Simulation summary

Co₄Ge₃Hf (I4/mmm, no. 139) by PBEsol+DMFT => largest screened d-shell local moment in the paramagnetic phase 0.288 μB, highest instantaneous on-site magnetic moment of the d electrons 1.393 μB, m*/m_band 1.528
MgRhY₂ (P4/mmm, no. 123), neutral interstitial He, supercell of 32 atoms by PBEsol+DMFT => largest screened d-shell local moment in the paramagnetic phase 0.084 μB, highest instantaneous on-site magnetic moment of the d electrons 1.194 μB
In₃PdRu₂Sc₃ (P6̄2m, no. 189) by PBEsol+DMFT => largest screened d-shell local moment in the paramagnetic phase 0.109 μB, highest instantaneous on-site magnetic moment of the d electrons 1.472 μB, m*/m_band 1.059
V₄W₅ (I4/mmm, no. 139) by PBEsol+DMFT => largest screened d-shell local moment in the paramagnetic phase 0.154 μB, highest instantaneous on-site magnetic moment of the d electrons 1.808 μB, m*/m_band 1.128
CrNbO3 (R-3) by PBEsol+DMFT => largest screened d-shell local moment in the paramagnetic phase 2.656 μB, highest instantaneous on-site magnetic moment of the d electrons 2.877 μB
B₂FeInO₆ (R3̄, no. 148), under uniaxial strain of +1% in the [112̄0] direction by PBEsol+DMFT (remark: not the ground state) => largest screened d-shell local moment in the paramagnetic phase 4.739 μB, highest instantaneous on-site magnetic moment of the d electrons 4.762 μB
N₂NbZr (P4/mmm, no. 123), under +3.38% shear between [110] and [001] by PBEsol+DMFT => largest screened d-shell local moment in the paramagnetic phase 0.114 μB, highest instantaneous on-site magnetic moment of the d electrons 1.607 μB, m*/m_band 1.105
Co₅Fe₂Ge(100) (Pbam, no. 55), d_slab = 4.9 Å by PBEsol+DMFT => largest screened d-shell local moment in the paramagnetic phase 2.685 μB, highest instantaneous on-site magnetic moment of the d electrons 2.866 μB
CuMn₇N₂ (P4/mmm, no. 123) by PBEsol+DMFT => largest screened d-shell local moment in the paramagnetic phase 2.926 μB, highest instantaneous on-site magnetic moment of the d electrons 3.238 μB
Ba₂RuS₆Sr (I4/m, no. 87) by PBEsol+DMFT => largest screened d-shell local moment in the paramagnetic phase 0.298 μB, highest instantaneous on-site magnetic moment of the d electrons 1.280 μB
Ag₃Pt₂Ti₃ (R3̄m, no. 166) by PBEsol+DMFT => largest screened d-shell local moment in the paramagnetic phase 0.388 μB, highest instantaneous on-site magnetic moment of the d electrons 1.674 μB, m*/m_band 1.296
C₁₀H₁₀FeN₄O₁₀ (P1̄, no. 2), at 4.5 gigapascals by PBEsol+DMFT => largest screened d-shell local moment in the paramagnetic phase 3.850 μB, highest instantaneous on-site magnetic moment of the d electrons 3.874 μB